Simulation summary

Compound	Symmetry	Case	Functional	Remark	Result
tetragonal Cs2YbBr4	I4/mmm	-	HSE06	-	theoretical band gap 2.9 eV
orthorhombic CaMg2Au(100)	Cmcm	top layer CaMg2Au, then CaMg2Au	r2SCAN	-	isotropic surface stress f (tensile positive) 0.6 N/m
trigonal Hf2WS3Se3	P3m1	-	rVV10	-	bulk elastic modulus 40 GPa
rocksalt magnesium selenide	-	-	MS-PBEl	-	cell volume per atom 21 Å³ per atom
orthorhombic scandium(III) molybdate	Pbcn	V_O, site 8d at 0.24 0.32 0.49	r2SCAN with HSE06 band edges	further charges may be stable	no. of unpaired e⁻ (charge +2) 0.00; no. of unpaired e⁻ (charge +1) 1; no. of unpaired e⁻ (charge 0) 0.00
triclinic CuHBS3O12	P-1	-	r2SCAN+U	-	cell volume per atom 12 Å³ per atom
tetragonal silicon(IV) sulfide	-	at 3 GPa	HSE06+BSE	-	real part of the complex refractive index at 589 nm with excitonic effects 2.509
monoclinic YMnF7	P21/c	-	r2SCAN+U and HSE06	-	ion-clamped dielectric constant 2.51; lattice contribution to the permittivity ε_latt 5.04; refractive index 1.58; linear birefringence 0.010; R (below Eg) 0.051; αe 9.38 Å³ per formula unit
triclinic OsW2Te4	P1	-	strained cells' stresses (r2SCAN+rVV10)	-	longitudinal modulus CL as entered in AMSET 88 GPa
tetragonal Cd2SeS	P-4m2	-	PBEsol	-	κl,avg (300 K) 9.109 W/m·K; lattice thermal conductivity perpendicular to the c axis at room temperature 9.272 W/m·K; lattice contribution to the c-axis thermal conductivity at room temperature 8.784 W/m·K; orientation-averaged phonon thermal conductivity at room temperature for isotopically pure material 9.385 W/m·K
monoclinic SrMnGe2	P21/m	-	r2SCAN	-	closest Mn–Ge contact distance 2.51 angstrom; closest Sr–Ge contact distance 3.30 angstrom
Cu3Au-type Ni3Pt	-	Sr at infinite dilution	r2SCAN	it replaces Ni	heat of solution ΔH_sol at the solubility limit 4.71 eV; solute relaxation volume 17.4 Å³ per solute atom
orthorhombic ScSbO4	Cmmm	-	PBEsol	without LO-TO splitting	maximum zone-center phonon frequency (no LO-TO splitting) 746 1/cm
orthorhombic Ca3Ni2	Cmmm	-	r2SCAN	-	bulk elastic modulus 33 GPa
3C-carborundum	F-43m	B_C–P_Si complex	r2SCAN	-	lowest obtained energy ΔE_min at 3.61 Å defect spacing and charge 0, measured from the closest-pair configuration 0.85 eV
trigonal Fe2Rh3Cu	P-3m1	-	r2SCAN	-	bulk elastic modulus 215 GPa